DFT results

Be3Al2Si6O18 [P6/mcc] was studied in revPBE, where its high-frequency dielectric constant ε∞ equals 2.53.
monoclinic Ba8FeNb6O24 [C2/m] was studied in DFT-HSE06, where its high-frequency dielectric constant ε∞ equals 4.50, its real part of the refractive index equals 2.12, its optical birefringence equals 0.088, its sub-gap reflectivity R equals 0.129 and its electronic polarizability equals 71.1 Å³ per formula unit.
triclinic BaF8Sn2Zn [P-1] was studied in DFT-HSE06, where its high-frequency dielectric constant ε∞ equals 2.93, its real part of the refractive index equals 1.71, its optical birefringence equals 0.103, its sub-gap reflectivity R equals 0.069 and its electronic polarizability equals 17.2 Å³ per formula unit.
Within r2SCAN and r2SCAN+rVV10, CsLuS2 [P63/mmc] is found to have a high-frequency dielectric constant ε∞ of 4.77, an ionic dielectric constant of 6.35, a real part of the refractive index of 2.18, an optical birefringence of 0.115, a sub-gap reflectivity R of 0.138 and an electronic polarizability of 14.5 Å³ per formula unit.
Within DFT-r2SCAN, tetragonal LaO8Sb2Y [I-4] is found to have a high-frequency dielectric constant ε∞ of 4.07, an ionic dielectric constant of 16.1, a real part of the refractive index of 2.02, an optical birefringence of 0.030, a sub-gap reflectivity R of 0.114 and an electronic polarizability of 19.5 Å³ per formula unit.